Simulation summary

compound & space group & case & theory & remark & result \\
\hline
cadmium zinc telluride (CdZn3Te4) & #215 & (110)-oriented surface, Te termination above 2 Zn and, on the other side, CdZnTe2 termination above Te & r²SCAN+rVV10 & - & average surface formation energy 0.41 J/m²; mean tensile surface stress τ (in-plane average) 0.3 N/m \\
silver cadmium gallium telluride (AgCd2GaTe4) & #121 & valence-band holes & r²SCAN + spin-orbit coupling & The undoped crystal's own electrons and holes change the coefficient by 10 μV/K or more up to 10¹⁸ per cm³ at 900 K, and the second set's often at heavier doping and lower temperature too. Those values hang on the gap, and on giving electrons and holes the same relaxation time. r2SCAN usually makes a gap too narrow. HSE06 gives these bands a gap of 1.18 eV & S at carrier concentration 1e+18 cm⁻³ and T = 300 K 433 μV K⁻¹; S at carrier concentration 1e+19 cm⁻³ and T = 300 K 250 μV K⁻¹; S at carrier concentration 1e+20 cm⁻³ and T = 300 K 108 μV K⁻¹; S at carrier concentration 1e+21 cm⁻³ and T = 300 K 33 μV K⁻¹ \\